Formula & Theory & Remark & Result \\
\hline
I4/m Ta4N5(001) on P4/mmm Ba2Nb5O9(001) & r2SCAN+rVV10 & - & work of separation 2.70 J/m²; shortest distance across 2.12 Å; contact potential -0.301 eV \\
Fe(110)/thortveitite-type Sc2Si2O7(111) & r2SCAN+rVV10 & this method failed a lab check: a work of adhesion's change between two substrates & work of separation 1.34 J/m²; work of adhesion (at most twice the metal's surface energy) 1.34 J/m²; contact angle 122 degrees \\
TlInS2(0001)/SrTiO3(100) stack & r2SCAN+rVV10 & - & work of separation 0.239 J/m²; shortest distance across 3.07 Å; interface dipole 0.361 eV \\
Ca4P2O(001)/NaCl(100) stack & r2SCAN+rVV10 & - & work of separation 0.341 J/m²; shortest distance across 2.93 Å; interface dipole 0.604 eV \\
Fm-3m YN(100) on Fm-3m Ba2MgWO6(100) & r2SCAN+rVV10 & - & work of separation 1.60 J/m²; shortest distance across 2.01 Å; interface dipole -1.36 eV \\
TmAu(110)/TiN(100) stack & r2SCAN+rVV10 & - & work of separation 1.81 J/m²; shortest distance across 2.33 Å; contact potential 0.735 eV \\
MgO(100)/GeSb2Te4(0001) stack & r2SCAN+rVV10 & - & work of separation 0.32 J/m²; shortest distance across 3.38 Å; interface dipole -0.08 eV \\
ZrAl3(101)/Zn2V2O7(110) stack & r2SCAN+rVV10 & this method failed a lab check: work of separation & work of separation 1.87 J/m² \\